{"formula": "AgZn2InTe4", "sg": "I-4", "case": "temperature: 300", "xc": "r2SCAN+rVV10", "lattice thermal conductivity along the c axis at room temperature (BTE, r2SCAN) [W/mK]": 3.54}
{"formula": "AgAuTeS3", "sg": "P2_1/m", "xc": "r²SCAN", "calculated band gap E_g [eV]": 0.00}
{"formula": "MgTiZn2", "sg": "P4/mmm", "xc": "r²SCAN", "intensity reflection coefficient at 450 nm [%]": 53, "intensity reflection coefficient at 550 nm [%]": 55, "intensity reflection coefficient at 633 nm [%]": 51, "intensity reflection coefficient at 650 nm [%]": 51}
{"formula": "Mo4Mn", "sg": "I4/m", "xc": "r²SCAN", "ħω_p [eV]": 3.98, "root mean square (RMS) electron velocity on the Fermi surface [×10⁵ m/s]": 3.68, "figure of merit ρ_0λ [×10⁻¹⁶ Ω m²]": 13.0, "lowest Drude plasma frequency [eV]": 3.62, "plasma frequency along the direction where it is highest [eV]": 4.63, "resistivity scaling figure of merit ρλ for the best axis [×10⁻¹⁶ Ω m²]": 9.52}
{"formula": "MoCrIr2", "sg": "Pmm2", "xc": "r²SCAN", "density of states at the Fermi level with spin-orbit coupling [per eV per atom]": 0.57}
{"formula": "Tl5V3Cl12", "sg": "P-62m", "xc": "HSE06", "size of the largest magnetic moment inside any vanadium atomic sphere [μ_B]": 2.28}
{"formula": "TaNb2W", "sg": "P4/mmm", "xc": "r²SCAN", "interband ε_2 at 0.5 eV": 36, "interband ε_2 at 0.75 eV": 11, "interband ε_2 at 1 eV": 8.2, "interband ε_2 at 1.25 eV": 9.7, "interband ε_2 at 1.5 eV": 13, "interband ε_2 at 2 eV": 20}
{"formula": "MoS2 (molybdenum disulphide)", "sg": "P6_3/mmc", "xc": "HSE06 + SOC", "intrinsic σ/τ at 900 K [×10¹⁸ per Ω m s]": 0.00021}
{"formula": "(20-1)-oriented C14H10HgN6S2 surface", "sg": "C2/c", "case": "outermost layer H (out of CH2), subsurface H (out of CH), half a layer of C, half a layer of C, HN, half a layer of C, half a layer of C, CHNS, C (out of CH), CH (out of CH2), 2 N, CH2, CH, H (out of CHNS) and 2 C, from the bulk band edges", "xc": "r2SCAN+rVV10", "surface electron affinity χ [eV]": 4.23}
{"formula": "AlZrCN", "sg": "R3m", "xc": "PBEsol", "lowest Γ-point phonon frequency excluding acoustic modes (imaginary reported as negative) [1/cm]": 166.6}
{"formula": "Fe2(O2)F5", "sg": "Imma", "xc": "r2SCAN+U shifted to the HSE06 gap", "clamped-ion dielectric permittivity ε(∞)": 7.55, "Δn(λ → ∞)": 2.607, "589 nm birefringence": 1.545, "photon energy hν at the 1 per micron onset of direct absorption [eV]": 0.85, "calculated energy difference ΔE (absorption onset minus band gap) [eV]": 0.00}
{"formula": "rutile (titania)", "case": "silver incorporated on the titanium sublattice (Ag_{Ti})", "xc": "HSE06", "(1+/0) thermodynamic transition level above the valence band edge [eV]": 0.62, "(1+/0) thermodynamic transition level below the conduction band edge [eV]": 2.78, "(0/1-) thermodynamic transition level above the valence band edge [eV]": 0.80, "(0/1-) thermodynamic transition level below the conduction band edge [eV]": 2.61, "(1-/2-) thermodynamic transition level above the valence band edge [eV]": 1.24, "(1-/2-) thermodynamic transition level below the conduction band edge [eV]": 2.16}